Crystal	Space group	Functional	Remark	Net moment [μB per formula unit]
Eu7Er8VTe16 (europium erbium vanadium telluride)	#166	r2SCAN+rVV10	4f moments left out; the magnetic order is undecided	9.97